First-principles data

| formula | symmetry | theory | absorption of a small sphere in water (400 to 700 nm) [μm²/μm³] | absorption of a small sphere in water (700 to 1350 nm) [μm²/μm³] |
|---|---|---|---|---|
| La1 Mg1 Y1 | Cmcm, orthorhombic | r2SCAN meta-GGA | 18 | 5.2 |
| As4 Ir3 La2 Pd1 | P-4m2, tetragonal | r2SCAN meta-GGA | 16 | 7.9 |